Within DFT-r2SCAN, Mo2IrCo5 [Amm2] is found to have a total magnetic moment per atom of 0.47 μ_B/atom.

Within DFT-r2SCAN, tetragonal Hf$_{5}$CN$_{4}$ [#87] is found to have a total magnetic moment per atom of 0.00 μ_B/atom.

Within r2SCAN+U, orthorhombic CsPu$_{2}$Cl$_{7}$ [#65] is found to have a total magnetic moment per atom of 0.00 μ_B/atom.

Within DFT-r2SCAN, tetragonal NaIr$_{2}$Si$_{2}$ [#139] is found to have a total magnetic moment per atom of 0.00 μ_B/atom.